{"compound": "Sc6WO12", "space_group": "R-3, #148", "system": "substitutional fluorine on the oxygen site, at (0.02, 0.22, 0.39), Wyckoff 18f, defect E_form minimized over allowed chemical potentials", "method": "r²SCAN with HSE06 band edges", "remark": "further charges may be stable", "formation energy with Fermi level in mid gap [eV]": -0.76}
{"compound": "LaAlPAs", "space_group": "Cm", "method": "PET-OMat-S (machine-learned potential)", "volume [Å³ per atom]": 26.3}
{"compound": "Sr5Ga3", "space_group": "I4/mcm, #140", "method": "DFT-r2SCAN", "shear modulus [GPa]": 12.8, "Young's modulus [GPa]": 32.8, "Poisson ratio": 0.29, "density [g/cm³]": 3.79, "hydrostatic bulk modulus [GPa]": 25.6, "universal anisotropy index": 1.8}
{"compound": "Sc5Cu4Ga", "space_group": "P4/mmm", "method": "DFT-r2SCAN", "plasma frequency [eV]": 4.44, "rms Fermi velocity [×10⁵ m/s]": 4.45, "resistivity times mean free path [×10⁻¹⁶ Ω m²]": 11.6, "lowest plasma frequency [eV]": 3.65, "highest plasma frequency [eV]": 4.79, "resistivity times mean free path along best axis [×10⁻¹⁶ Ω m²]": 10.1}
{"compound": "Sr2CoWO6", "space_group": "C2/m, #12", "method": "r²SCAN+U", "energy of formation [eV per atom]": -2.63}
{"compound": "ordered CdSe0.5Te0.5", "space_group": "Pmn21, #31", "system": "(100)-oriented surface, 8.9 Å slab", "method": "DFT-PBEsol", "surface electron affinity [eV]": 4.09}
{"compound": "Mn5Au3", "space_group": "P4/mmm, #123", "method": "DFT-PBEsol", "remark": "not the ground state", "density [g/cm³]": 12.20, "mean distance to the nearest neighbour [Å]": 2.671, "lattice constant a [Å]": 2.865, "lattice constant c [Å]": 14.35, "mean distance from the Mn site to its 12 nearest neighbours [Å]": 2.746}
{"compound": "BaNpO4(OH)·H2O", "space_group": "P-1, #2", "method": "DFT-r2SCAN", "shear modulus [GPa]": 21.3, "Young's modulus [GPa]": 55.8, "Poisson ratio": 0.31, "density [g/cm³]": 5.45, "hydrostatic bulk modulus [GPa]": 44.9, "universal anisotropy index": 1.5}